Crystal & Symmetry & Theory & Remark & Result \\
\hline
TiTa$_8$V & R-3m & r²SCAN & - & density 14.61 g/cc; E$_{hull}$ (compound itself excluded from the hull) 68 meV per atom; cohesive energy of the solid 7.26 eV/atom; N(E$_F$) 1.32 per eV per atom \\
amorphous Ge$_{38}$Sb$_{22}$Te$_{40}$ & - & r²SCAN+rVV10 & a learned potential made the glass & density 5.63 g/cc \\
Ba$_2$TiTaO$_6$ & Fm-3m & r²SCAN & - & density 7.47 g/cc; E$_{hull}$ (compound itself excluded from the hull) -7 meV per atom; cohesive energy of the solid 6.70 eV/atom; N(E$_F$) 0.24 per eV per atom \\
Y2HfSi & P4/nmm & r²SCAN & - & density 6.22 g/cc; E$_{hull}$ (compound itself excluded from the hull) 84 meV per atom; cohesive energy of the solid 5.29 eV/atom; N(E$_F$) 0.78 per eV per atom \\